{"formula": "Sr2ZrNbO6", "sg": "No. 87", "xc": "AM05", "unit-cell volume [Å³]": 267.7, "number of atoms in the cell": 20}
{"formula": "Sr2Al2SiO7", "sg": "No. 35", "xc": "HSE06", "volume of the conventional unit cell [Å³]": 651.8, "number of atoms in the cell": 48, "volume per atom [Å³]": 13.58}
{"formula": "K2V4O11", "sg": "C2", "xc": "r2SCAN", "unit cell volume (Z = 2) [Å³]": 564.1}
{"formula": "Ca3Co2O6", "sg": "No. 167", "xc": "PBEsol", "conventional cell volume (hexagonal axes) [Å³]": 722.6, "number of formula units Z": 6}
{"formula": "Sc2AuCdGe2", "sg": "No. 25", "xc": "MACE-MPA-0 (machine-learned potential)", "conventional cell volume [Å³]": 117.8, "number of formula units Z": 1}
{"formula": "MgB2C", "sg": "Cmmm", "xc": "r2SCAN", "unit cell volume (16 atoms) [Å³]": 150.2}
{"formula": "Pd3In2Bi2", "sg": "No. 12", "xc": "r2SCAN", "cell volume V (Z = 2) [Å³]": 309.5}
{"formula": "Ag9Au", "sg": "P4/mmm", "xc": "PBEsol", "volume of the unit cell [Å³]": 166.6, "number of formula units Z": 1}